Simulation summary

Formula & Symmetry & Theory & Result \\
\hline
delafossite RhCuO$_2$ & - & vdW-DF-cx & unit-cell volume (hexagonal axes, 12 atoms) 140.3 Å³; volume per atom 11.69 Å³ \\
PdPt$_3$Ir$_2$Si$_3$ & No. 38 & MACE-MPA-0 (machine-learned potential) & unit-cell volume (Z = 2) 260.6 Å³ \\
BeEuH$_4$ & No. 63 & DFT-PBE & unit-cell volume 260.6 Å³; number of formula units Z 4; volume per atom 10.86 Å³ \\
Y$_5$LiS$_6$ & No. 12 & DFT-r2SCAN & unit-cell volume 498.0 Å³; number of formula units Z 2 \\
SnBa$_6$GeO$_2$ & No. 225 & DFT (LDA) & unit-cell volume 1184 Å³; number of formula units Z 4; volume per atom 29.59 Å³ \\
MoZrHf$_2$O$_8$ & No. 111 & MACE-MPA-0 (machine-learned potential) & unit-cell volume 135.9 Å³; number of atoms in the cell 12; volume per atom 11.33 Å³ \\
Al$_3$Ga$_3$P$_4$As$_2$ & No. 25 & PET-MAD-S 1.6 (machine-learned potential) & unit-cell volume (12 atoms) 254.1 Å³ \\
Ga$_{11}$CuSe$_{30}$ & No. 1 & r2SCAN+rVV10 & unit-cell volume 1053 Å³; number of formula units Z 1 \\